Formula & Symmetry & Theory & Cell volume V [Å³] & Number of formula units Z \\
\hline
monoclinic Na3V5O12 & C2/c, monoclinic & r2SCAN & 1069 & 4 \\